Computed values

hexagonal ordered W0.75Mo0.25S2 [P-6m2, no. 187] (at 600 kelvin) was studied in r2SCAN+rVV10, where its frequency below which heat is carried (50%) equals 112 cm-1 and its frequency below which heat is carried (90%) equals 150 cm-1.

A15 Cr3Ga [Pm-3n, no. 223] was studied in revTPSS, where its spin moment of Cr equals 0.00 μB.

monoclinic NH4BAsO4F [Cc, no. 9] was studied in r2SCAN+rVV10, where its electron mass (along b) equals 0.60 m_e, its electron mass (at 9° from [10−1]) equals 0.67 m_e and its electron mass (at 28° from the normal to the bc plane) equals 0.69 m_e.

tetragonal Sc4ZrIn5 [P4/mmm, no. 123] was studied in r²SCAN, where its energy of formation equals -0.53 eV/atom.